Simulation summary

Mg2CoRhAs2 (Ibam)
functional: r²SCAN
cell volume: 389.3 Å³
number of formula units Z: 4

SbCrF6 (R-3)
functional: r²SCAN
remark: doubtful: two programs disagree under PBEsol
unit cell volume (hexagonal axes): 346.1 Å³
number of atoms in the cell: 24